Calculated properties

## CoPtNi6Si8 (Pm)
GFN1-xTB (tight binding) results
remark: doubtful: it relaxed to a cell whose proportions differ from the given one's by over 8%
cell volume V: 223.2 Å³
number of atoms in the cell: 16

## Ba2IrPtSe6 (#225)
MS0 results
cell volume V: 1017 Å³
number of formula units Z: 4
volume per atom: 25.43 Å³

## AsBr3Sr3 (#221)
SG4 results
cell volume V (7 atoms): 237.8 Å³

## Co8Ni (#139)
r2SCAN meta-GGA results
cell volume V (Z = 2): 194.8 Å³

## Ca3F8Mg (#221)
r2SCAN meta-GGA results
cell volume V: 151.0 Å³
number of formula units Z: 1
volume per atom: 12.58 Å³

## AgO2Sr (#123)
r2SCAN meta-GGA results
cell volume V: 59.43 Å³
number of atoms in the cell: 4
volume per atom: 14.86 Å³

## In2Al4N3As3 (P3m1)
PET-MAD-S 1.6 (machine-learned potential) results
cell volume V (12 atoms): 212.9 Å³
volume per atom: 17.75 Å³

## S2Sn (#62)
r2SCAN+rVV10 results
cell volume V: 272.4 Å³
number of formula units Z: 4
volume per atom: 22.70 Å³

## Ge2Ni3Pt5Si6 (#6)
r2SCAN meta-GGA results
cell volume V: 227.9 Å³
number of atoms in the cell: 16

## Al3Pd2Ru (#123)
DFT-LDA results
cell volume V (Z = 1): 80.77 Å³
volume per atom: 13.46 Å³

## AgCu4Ir2Ru (#166)
DFT (PBEsol) results
cell volume V (hexagonal axes, Z = 3): 310.0 Å³

## VIBr2 (P-1)
r2SCAN+U results
cell volume V (8 atoms): 262.1 Å³